LiAlO2 (Fmm2) by r²SCAN => cell volume V (Z = 8) 402.2 Å³, volume per atom 12.57 Å³